Simulation summary

- 1T-HfS2: G0W0+BSE exciton binding energy (lowest direct state) 0.247 eV, lowest bright exciton energy 2.791 eV, n_BSE(589 nm) 3.211 [experiment: refractive index = 2.49]